First-principles data

1. La7Al in P-6m2: r2SCAN meta-GGA cell volume (Z = 1) 268.0 Å³